Simulation summary

formula; space group; theory; result
AlIn4Sb5; R-3m; r2SCAN meta-GGA; "unit cell volume (hexagonal axes) 818.2 Å³; number of formula units Z 3"
TaBiBa2O6; C2/m; PET-MAD-S 1.6 (machine-learned potential); unit cell volume (20 atoms) 314.9 Å³
PbGeTe4; I422; r²SCAN+SOC; "unit cell volume 375.9 Å³; number of formula units Z 2"
Sn2AlPtLa2; Imm2; PET-OMAD-S (machine-learned potential); unit cell volume (Z = 2) 310.8 Å³
B13Si2; R-3m; DFT (PBE); "unit cell volume (hexagonal axes) 406.9 Å³; number of atoms in the cell 45"
IrRh4Mo3; Cmm2; DFT (PBEsol); unit cell volume (Z = 2) 227.6 Å³
LiSc; P4/mmm; PET-OMAD-S (machine-learned potential); "unit cell volume 42.06 Å³; number of atoms in the cell 2; volume per atom 21.03 Å³"
BiPtLi2; F-43m; r2SCAN meta-GGA; "unit cell volume 276.3 Å³; number of atoms in the cell 16"
Al3Ga2EuBa2; P6_3/mmc; PBE+U; unit cell volume (Z = 2) 442.2 Å³
CaF2-type Al2Pt; -; PW91; "unit cell volume (Z = 4) 210.7 Å³; volume per atom 17.56 Å³"
SrGaSnH; P3m1; r²SCANh; "unit cell volume 87.92 Å³; number of formula units Z 1"
AuPS4; I-4; r2SCAN meta-GGA; "unit cell volume 275.4 Å³; number of atoms in the cell 12; volume per atom 22.95 Å³"
Ni2ZrSi2; I4/mmm; HSE06 hybrid DFT; unit cell volume (Z = 2) 135.0 Å³
BaSeS; Cc; DFT (PBE); "unit cell volume (12 atoms) 384.0 Å³; volume per atom 32.00 Å³"
TaS; P-6m2; DFT-LDA; "unit cell volume (2 atoms) 29.47 Å³; volume per atom 14.74 Å³"
La4Ac2O8IBr; I4/mmm; SevenNet-l3i5 (machine-learned potential); "unit cell volume 690.4 Å³; number of formula units Z 2; volume per atom 21.57 Å³"
Al2Cu2PtAg3; Fmmm; r²SCAN+SOC; unit cell volume (32 atoms) 470.9 Å³
Ba3FeNiO6; R-3c; PBE+U; unit cell volume (hexagonal axes, 66 atoms) 996.6 Å³
AlGaAu2O4; Pmma; DFT (PBEsol); "unit cell volume 184.2 Å³; number of formula units Z 2; volume per atom 11.51 Å³"
ErNaGeO4; Pnma; r2SCAN meta-GGA; "unit cell volume 378.6 Å³; number of atoms in the cell 28"
SnGeSi4O12; C2; DFT (PBE); unit cell volume (Z = 2) 512.2 Å³
RhFeBaP2; I-4m2; r2SCAN meta-GGA; "unit cell volume 196.3 Å³; number of formula units Z 2"
Y4As2Se3; P-6m2; PET-MAD-S 1.6 (machine-learned potential); "unit cell volume 252.2 Å³; number of formula units Z 1; volume per atom 28.03 Å³"
Ru2GaAl; Fm-3m; optB88-vdW; "unit cell volume 219.0 Å³; number of formula units Z 4"
otavite (CdCO3); R-3c; DFT (PBE); "unit cell volume (hexagonal axes, 30 atoms) 361.8 Å³; volume per atom 12.06 Å³"
AlB3As4; R3m; DFT (PBEsol); "unit cell volume (hexagonal axes, Z = 3) 375.1 Å³; volume per atom 15.63 Å³"
CuPd2Hf; I4/mmm; rVV10; "unit cell volume 127.8 Å³; number of atoms in the cell 8"
In2Rh3La5; I2_13; r2SCAN meta-GGA; unit cell volume (Z = 4) 1064 Å³
AlZr2Si; Pmmn; r2SCAN meta-GGA; "unit cell volume 150.2 Å³; number of atoms in the cell 8"
SnZn3O5; P6_3/mmc; r²SCAN+rVV10; "unit cell volume 234.2 Å³; number of atoms in the cell 18"
Zn2SSe; Pmm2; r2SCAN meta-GGA; "unit cell volume 253.2 Å³; number of formula units Z 3"
TbAs3Se6; P2_1/m; r²SCAN+rVV10; "unit cell volume 497.0 Å³; number of formula units Z 2"